Formula; Space group; Theory; in-plane conduction-band effective mass [m_e]; Electron density-of-states effective mass [m_e]; Effective conduction band density of states (300 K) [cm⁻³]; Energy difference between the first and second conduction bands [eV]; Hole effective mass mh* [m_e]; in-plane mh* [m_e]
monoclinic palladium platinum chloride (PdPtCl6); C2/m; r2SCAN+rVV10; 1.5; 7.1; 4.8e+20; 0.10; 1.5; 0.98